First-principles data

monoclinic Cd2HfMg2Pd4Ti [No. 12] by DFT-r2SCAN -> magnetic moment per formula unit 0.00 μB
orthorhombic CaPdSn [No. 62] by DFT-PBE -> magnetic moment 0.00 μB per formula unit
monoclinic F4MnNa [No. 15] by r2SCAN+U+rVV10 -> net moment m per formula unit 0.00 μ_B
tetragonal Ca2SrY [No. 123] by DFT-r2SCAN -> net magnetic moment 0.66 μB per formula unit
rhombohedral O3ScY [No. 161] by DFT-r2SCAN -> magnetic moment per formula unit 0.00 μB
monoclinic CaGa4O7 [No. 15] by DFT-HSE06 -> net magnetic moment 0.00 μB per formula unit
tetragonal SZn [No. 136] by DFT-r2SCAN -> total magnetic moment per formula unit 0.00 μB
tetragonal Co5Fe2Ga [No. 139] by DFT-PBE -> total magnetic moment 13.25 μB/formula unit
triclinic Nd2O7Ti2 [No. 2] by DFT-r2SCAN (remark: 4f moments left out) -> net moment m per formula unit 0.00 μ_B
ThCr2Si2-type RbCo2Se2 [I4/mmm] by DFT-r2SCAN -> net magnetisation 0.00 μB per formula unit
triclinic La7N16O8Ta8V [No. 1] by DFT-HSE06 (remark: the magnetic order is undecided) -> total spin moment 2.0 μB/formula unit
NaLi11Ag6BiSb5 [Pmm2] by DFT-r2SCAN -> magnetic moment 0.00 μB per formula unit
orthorhombic Co4Y3 [No. 63] by DFT-PBE -> total spin moment per formula unit 0.00 μB
monoclinic MoSe6Sn2 [No. 12] by DFT (LDA) -> net magnetisation 0.00 μB per formula unit
Co2Ge [Pnma] by DFT-PBE -> net moment per formula unit 1.20 μB
Mg4CuO5 [I4/mmm] by DFT (LDA) (remark: doubtful: the run may have ended in a false, metastable or unconverged electronic or spin state) -> net moment per formula unit 0.00 μB
cubic AgCoFePb [No. 216] by DFT-PBE (remark: another spin order may be lower) -> magnetic moment 4.31 μB/formula unit
LiTi16Ta5C14O9 [P1] by DFT-r2SCAN -> net magnetic moment 0.00 μB/formula unit
Sc2Sb [I4/mmm] by DFT-r2SCAN -> total magnetic moment 1.39 μB/formula unit
orthorhombic CoCu [No. 38] by DFT-PBEsol (remark: doubtful; another spin order may be lower) -> total spin moment 1.57 μB per formula unit
trigonal O6PtTeZn [No. 149] by DFT-HSE06 -> net magnetic moment 0.00 μB/formula unit
tetragonal PbSe2Tl [No. 123] by DFT-PBEsol -> magnetic moment per formula unit 0.00 μB
orthorhombic RhTe2 [No. 62] by DFT-r2SCAN -> total magnetic moment 0.00 μB per formula unit
rhombohedral InP3 [No. 166] by r2SCAN+rVV10 -> magnetic moment 0.00 μB per formula unit
cubic AgCl6Cs2Ga [No. 225] by r2SCAN+rVV10 -> net magnetic moment 0.00 μB/formula unit
monoclinic Cs2O4PdPt2 [No. 12] by r2SCAN+rVV10 -> net magnetic moment 0.00 μB per formula unit
tetragonal NdTe2 [No. 129] by PBEsol+SOC (remark: other calculations of this phase find no net moment) -> magnetic moment per formula unit 3.16 μB
NdAlGe [I41md] by WC (remark: other calculations of this phase find no net moment) -> net magnetic moment 3.50 μB/formula unit
monoclinic Ca2FeO6Ta [No. 11] by r2SCAN+U -> magnetic moment 0.00 μB per formula unit
monoclinic IrO4V [No. 12] by r2SCAN+U -> magnetic moment 0.00 μB per formula unit
cubic Rh7Sc4Si6 [No. 229] by DFT-PBEsol -> magnetic moment per formula unit 0.00 μB
BeSc2S4 [P-3m1] by DFT-r2SCAN -> magnetic moment 0.00 μB per formula unit